Simulation summary

We ran r2SCAN+rVV10 on MgMnO4H2 in P21/c, No. 14 and found that its cell volume V (16 atoms) is 122.2 Å³.

When Na3WN3 in Cc is calculated with MACE-MPA-0 (machine-learned potential), the unit cell volume is 889.9 Å³, the number of atoms in the cell is 56 and the volume per atom is 15.89 Å³.

We ran HSE on Ag7Au2Cu intermetallic in Pm, No. 6 and found that its volume of the conventional unit cell (10 atoms) is 171.3 Å³.

We ran r²SCAN on CoNiTe4 in P21/c and found that its conventional cell volume (12 atoms) is 255.0 Å³.

We ran r²SCAN on Ti2Co3Ge (titanium cobalt germanide) in P63/mmc, No. 194 and found that its volume of the unit cell is 150.0 Å³ and its number of formula units Z is 2.

We ran r²SCAN on TbSeO3F in P21/m, No. 11 and found that its unit cell volume is 203.2 Å³, its number of formula units Z is 2 and its volume per atom is 16.93 Å³.

We ran SevenNet-0 (machine-learned potential) on HfCd intermetallic in P4/nmm, No. 129 and found that its conventional cell volume (4 atoms) is 87.66 Å³.

When WTi3Se3Te5 in P3m1, No. 156 is calculated with r2SCAN+rVV10, the cell volume V is 305.8 Å³, the number of formula units Z is 1 and the volume per atom is 25.48 Å³.

When ZnBeS2 (zinc beryllium sulfide) in Pmn21, No. 31 is calculated with r²SCAN, the unit cell volume (Z = 2) is 134.8 Å³ and the volume per atom is 16.85 Å³.

We ran PET-MAD-S 1.6 (machine-learned potential) on In2NSb in Pmn21 and found that its unit cell volume is 184.6 Å³, its number of formula units Z is 2 and its volume per atom is 23.08 Å³.

We ran r2SCAN+U on SnFe8Cs8Si15O48 in P1, No. 1 and found that its unit-cell volume is 1347 Å³ and its number of formula units Z is 1.

When face-centered cubic Ru is calculated with MACE-MPA-0 (machine-learned potential), the volume of the unit cell is 56.14 Å³ and the number of atoms in the cell is 4.

When WP in P-6m2 is calculated with PET-MAD-S 1.6 (machine-learned potential), the unit cell volume (Z = 1) is 29.03 Å³ and the volume per atom is 14.52 Å³.

We ran r2SCAN+U on MgVO3 (magnesium vanadium oxide) in Pnma, No. 62 and found that its unit cell volume is 190.6 Å³, its number of formula units Z is 4 and its volume per atom is 9.530 Å³.

We ran r²SCAN on CsRbPdCuCl6 in I-4m2 and found that its cell volume (20 atoms) is 494.5 Å³.

We ran r2SCAN+rVV10 on AuY8Sb3Te4 in R-3m, No. 166 and found that its unit cell volume (hexagonal axes, 48 atoms) is 1392 Å³.

When α-MnMoO4-type VCrO4 is calculated with r2SCAN+U, the unit-cell volume is 564.5 Å³, the number of atoms in the cell is 48 and the volume per atom is 11.76 Å³.

When ordered Sc0.75In0.125Al0.125N in Pmmm, No. 47 is calculated with PET-OMat-S+D3(BJ) (machine-learned potential), the volume of the unit cell is 177.4 Å³, the number of atoms in the cell is 16 and the volume per atom is 11.09 Å³.

When Y3Ga5O12 in Ia-3d is calculated with rev-vdW-DF2, the cell volume (Z = 8) is 1882 Å³.

We ran r²SCAN on YPd2Ga2 in I4/mmm and found that its unit cell volume (10 atoms) is 186.1 Å³.

We ran PET-MAD-S 1.6 (machine-learned potential) on WSe3 (tungsten selenide) in P4/ncc, No. 130 and found that its volume of the conventional unit cell (Z = 4) is 454.3 Å³.

We ran r²SCAN on Nb2Rh2In intermetallic in I4/mmm, No. 139 and found that its volume of the unit cell (Z = 2) is 168.3 Å³ and its volume per atom is 16.83 Å³.

We ran PET-OMAD-S (machine-learned potential) on Ta2Nb5V5 intermetallic in P2/m, No. 10 and found that its unit cell volume is 189.0 Å³ and its number of formula units Z is 1.

We ran SevenNet-0 (machine-learned potential) on HfMoCo2Si2 (hafnium molybdenum cobalt silicide) in Pmc21, No. 26 and found that its volume of the unit cell (Z = 2) is 162.9 Å³.

We ran r2SCAN+rVV10 on CsBrF6 in R-3, No. 148 and found that its cell volume V (hexagonal axes) is 407.5 Å³ and its number of formula units Z is 3.

When Rh4Co intermetallic in C2/m, No. 12 is calculated with PET-OMat-S (machine-learned potential), the unit cell volume (10 atoms) is 135.4 Å³ and the volume per atom is 13.54 Å³.

We ran r²SCAN on TaCr intermetallic in P63/mmc, No. 194 and found that its unit cell volume is 181.1 Å³, its number of formula units Z is 6 and its volume per atom is 15.09 Å³.

We ran r²SCAN on Sn3Mo15Se19 in P21/m and found that its volume of the conventional unit cell is 1678 Å³, its number of formula units Z is 2 and its volume per atom is 22.67 Å³.

When MnVO4 (manganese vanadium oxide) in Cmmm, No. 65 is calculated with GGA-PBE, the volume of the unit cell is 117.0 Å³, the number of formula units Z is 2 and the volume per atom is 9.754 Å³.

We ran r²SCAN on Cu3ZrS4 in Amm2 and found that its cell volume (16 atoms) is 288.3 Å³.

When Li3Tm3ZrS8 (lithium thulium zirconium sulfide) in R-3m, No. 166 is calculated with r²SCAN, the unit cell volume (hexagonal axes) is 934.2 Å³, the number of formula units Z is 3 and the volume per atom is 20.76 Å³.

When SiGe in R-3m, No. 166 is calculated with rev-vdW-DF2, the volume of the conventional unit cell (hexagonal axes) is 212.9 Å³, the number of formula units Z is 6 and the volume per atom is 17.74 Å³.